| formula | space group | theory | result |
|---|---|---|---|
| triclinic MgW$_4$O$_{12}$ | No. 1 | r2SCAN+U | Mg-projected mean phonon frequency 254 cm-1; W-projected mean phonon frequency 193 cm-1; O-projected mean phonon frequency 457 cm-1 |
| monoclinic Mg$_2$Cd$_2$TeSe$_3$ | No. 5 | r2SCAN+rVV10 | Mg-projected mean phonon frequency 245 cm-1; Cd-projected mean phonon frequency 98 cm-1; Te-projected mean phonon frequency 105 cm-1; Se-projected mean phonon frequency 139 cm-1 |
| tetragonal MgCd$_4$O$_5$ | No. 87 | DFT-r2SCAN | Mg-projected mean phonon frequency 262 cm-1; Cd-projected mean phonon frequency 134 cm-1; O-projected mean phonon frequency 342 cm-1 |
| orthorhombic Sr$_2$ZnO$_3$ | No. 62 | DFT-r2SCAN | Sr-projected mean phonon frequency 148 cm-1; Zn-projected mean phonon frequency 192 cm-1; O-projected mean phonon frequency 353 cm-1 |
| orthorhombic Ba$_3$SrO$_4$ | No. 65 | DFT-r2SCAN | Ba-projected mean phonon frequency 98 cm-1; Sr-projected mean phonon frequency 120 cm-1; O-projected mean phonon frequency 239 cm-1 |
| CoO₆ReSr₂ | R3̄ | r2SCAN+U | phonon band centre 293 cm-1; first-moment Debye temperature 562 K; largest gap in the phonon spectrum 35 cm-1; zero-point energy 54.4 meV atom⁻¹; constant-volume specific heat (Cv, 298 K) 0.398 J g⁻¹ K⁻¹ |
| tetragonal Ag$_2$CdSiTe$_4$ | No. 121 | r2SCAN+rVV10 | Ag-projected mean phonon frequency 82 cm-1; Cd-projected mean phonon frequency 88 cm-1; Si-projected mean phonon frequency 310 cm-1; Te-projected mean phonon frequency 109 cm-1 |
| SrCa3S4 | Cmmm | DFT-r2SCAN | Sr-projected mean phonon frequency 132 cm-1; Ca-projected mean phonon frequency 179 cm-1; S-projected mean phonon frequency 211 cm-1 |
| 6H-perovskite Ba$_3$FeRu$_2$O$_9$ | - | r2SCAN+U | Ba-projected mean phonon frequency 102 cm-1; Fe-projected mean phonon frequency 213 cm-1; Ru-projected mean phonon frequency 251 cm-1; O-projected mean phonon frequency 382 cm-1 |
| CaHg2 | P6/mmm | DFT-r2SCAN | Ca-projected mean phonon frequency 133 cm-1; Hg-projected mean phonon frequency 66 cm-1 |
| rhombohedral Y$_3$In$_3$TiS$_8$ | No. 166 | r2SCAN+rVV10 | Y-projected mean phonon frequency 148 cm-1; In-projected mean phonon frequency 54 cm-1; Ti-projected mean phonon frequency 191 cm-1; S-projected mean phonon frequency 217 cm-1 |
| Y4GeO8 | Pnma | DFT-r2SCAN | Y-projected mean phonon frequency 196 cm-1; Ge-projected mean phonon frequency 298 cm-1; O-projected mean phonon frequency 428 cm-1 |
| RhTe6I3 | R-3c | r2SCAN+rVV10 | Rh-projected mean phonon frequency 179 cm-1; Te-projected mean phonon frequency 112 cm-1; I-projected mean phonon frequency 68 cm-1 |
| trigonal SrGaGeH | No. 156 | DFT-r2SCAN | Sr-projected mean phonon frequency 109 cm-1; Ga-projected mean phonon frequency 165 cm-1; Ge-projected mean phonon frequency 158 cm-1; H-projected mean phonon frequency 985 cm-1 |
| rhombohedral ZnF$_3$ | No. 167 | DFT-r2SCAN | Zn-projected mean phonon frequency 224 cm-1; F-projected mean phonon frequency 256 cm-1 |
| NbPt2 | Immm | DFT-r2SCAN | Nb-projected mean phonon frequency 178 cm-1; Pt-projected mean phonon frequency 119 cm-1 |